- RuCo2NiAl4 (space group P4/mmm): r²SCAN (remark: another spin order may be lower) magnetic moment per formula unit 0.89 μB
- Co6Cu2FeNi (space group Amm2, no. 38): PBEsol (remark: another spin order may be lower) total spin moment 12.48 μB/formula unit
- Rb2Tl7Br9 (space group Amm2): r²SCAN net moment per formula unit 0.00 μB
- ScNbO3 (space group R32, no. 155): r²SCAN total spin moment per formula unit 0.00 μB
- Sc11W12SbO48 (space group P2/m, no. 10): r2SCAN+U (remark: the magnetic order is undecided) net moment per formula unit 12.00 μB
- Ta3NbCr2N6 (space group P3, no. 143): PBE (remark: another spin order may be lower) magnetic moment 2.45 μB/formula unit
- ZnAl5Si (space group R3m, no. 160): r²SCAN total magnetic moment 0.00 μB/formula unit
- La6Pt3Ag (space group P21/m): r²SCAN net moment 0.36 μB/formula unit
- Sc2Cu5Al5 (space group P-6m2, no. 187): r²SCAN magnetic moment 0.00 μB/formula unit
- Heusler Co2MnGa (space group Fm-3m, no. 225): PBE magnetic moment 4.08 μB per formula unit
- ErZrC2 (space group R-3m, no. 166): PBEsol (remark: another spin order may be lower) magnetic moment 2.88 μB/formula unit
- V2O3 (space group C2/c): HSE06 magnetic moment per formula unit 0.00 μB
- CsAlCl4 (space group P4/n, no. 85): r2SCAN+rVV10 magnetic moment 0.00 μB per formula unit
- half-Heusler TbPtBi: PBEsol (remark: another spin order may be lower) magnetic moment 5.93 μB per formula unit
- FePd2Pt2 (space group Cm, no. 8): LDA (remark: another spin order may be lower) net magnetic moment 4.07 μB per formula unit
- Cu6CrO8Br (space group Fm-3m): r2SCAN+U (remark: the magnetic order is undecided) total magnetic moment per formula unit 3.00 μB
- NiIr7 (space group Fm-3m, no. 225): r²SCAN net magnetic moment 2.57 μB/formula unit
- Co2RhPd (space group P4/mmm, no. 123): r²SCAN magnetic moment 5.53 μB/formula unit
- orthorhombic La2TiO5: r²SCAN total magnetic moment per formula unit 0.00 μB
- SrMn2Bi2 (space group P-3m1, no. 164): LDA (remark: not the ground state) total magnetic moment per formula unit 9.09 Bohr magnetons
- Co4Ni3Ga (space group I4/mmm): PBEsol (remark: another spin order may be lower) total spin moment 7.14 μB/formula unit
- BaTl7Pb (space group I4mm, no. 107): r²SCAN net moment per formula unit 0.00 μB
- Ca3RhGa3 (space group C2/m): r²SCAN total magnetic moment 0.00 μB/formula unit
- LiSr3RuO6 (space group R-3c, no. 167): r²SCAN total magnetic moment 0.00 μB per formula unit
- MgInPTe (space group R3m, no. 160): HSEsol magnetic moment 0.00 μB/formula unit
- La2PtSn6 (space group Cmmm, no. 65): r²SCAN total magnetic moment per formula unit 0.00 Bohr magnetons
- CrAu8 (space group I4/mmm): PBEsol total spin moment 4.30 μB per formula unit
- La7Hf (space group Fm-3m): r²SCAN magnetic moment 0.00 μB per formula unit
- Sc2O3 (space group R-3c): HSE06 total spin moment per formula unit 0.00 μB
- Zn2Al2TaN5 (space group P21): r²SCAN magnetic moment per formula unit 0.00 μB
- In3As2P (space group Imm2, no. 44): r2SCAN+rVV10 total magnetic moment per formula unit 0.00 Bohr magnetons
- Y2CoNi3Ge4 (space group P-4m2): PBEsol (remark: other calculations of this phase find no net moment) net magnetic moment 0.80 μB/formula unit